DFT results

compound & symmetry & theory & result \\
\hline
ordered Hg$_{0.5}$Cd$_{0.5}$S & Pmn2$_1$ & r²SCAN+rVV10 & shear elastic modulus 14.5 GPa; elastic modulus 40.3 GPa; Poisson's ratio 0.39; calculated density 6.18 g/cm3; bulk modulus B 62.2 GPa; universal anisotropy factor A$_U$ 0.25 \\
Y$_6$C$_2$PS$_3$ & C2/m & r²SCAN & shear elastic modulus 73.9 GPa; elastic modulus 179 GPa; Poisson's ratio 0.21; calculated density 4.72 g/cm3; bulk modulus B 103 GPa; universal anisotropy factor A$_U$ 0.20 \\
Mn$_2$Fe$_3$Ga$_3$ & C2/m & r²SCAN & shear elastic modulus 39 GPa; elastic modulus 104 GPa \\
Ce$_6$Mg$_{23}$Si & Fm$\bar{3}$m & r²SCAN & shear elastic modulus 24 GPa; elastic modulus 59 GPa \\
TaZnAl$_2$ & I4/mmm & r²SCAN & shear elastic modulus 95.9 GPa; elastic modulus 235 GPa; Poisson's ratio 0.23; calculated density 7.99 g/cm3; bulk modulus B 142 GPa; universal anisotropy factor A$_U$ 1.3 \\
SrAgIn$_3$ & I4mm & r²SCAN & shear elastic modulus 19.9 GPa; elastic modulus 52.4 GPa; Poisson's ratio 0.32; calculated density 6.71 g/cm3; bulk modulus B 47.6 GPa; universal anisotropy factor A$_U$ 0.48 \\
Sr2NiPdAl4 & Amm2 & r²SCAN & shear elastic modulus 37.9 GPa; elastic modulus 93.5 GPa; Poisson's ratio 0.23; calculated density 4.29 g/cm3; bulk modulus B 56.1 GPa; universal anisotropy factor A$_U$ 0.62 \\
Fe4Co3Ir & P4/mmm & r²SCAN & shear elastic modulus 106 GPa; elastic modulus 271 GPa; Poisson's ratio 0.28; calculated density 10.2 g/cm3; bulk modulus B 207 GPa; universal anisotropy factor A$_U$ 0.76 \\